Computed values

## Bi3Pt2 (space group R-3c)
r2SCAN+rVV10 results
Fermi-level density of states g(EF) in the presence of SOC: 0.44 per eV per atom

## AgPdZrHf (space group P4mm)
r2SCAN results
Fermi-level density of states g(EF) in the presence of SOC: 0.48 per eV per atom